Computed values

Cd4 S3 Se3 Zn2 [P3m1] was studied in DFT (r2SCAN), where its electron effective mass equals 0.13 m_0. copper cadmium germanium selenide [I4̄] (at the lattice parameters of Cu₂ZnGeSe₄) was studied in SCAN, where its calculated band gap equals 0.2 eV. Experiment gives unstrained Cu2CdGeSe4 (α, stannite type, I-42m) a band gap of 1.2 eV.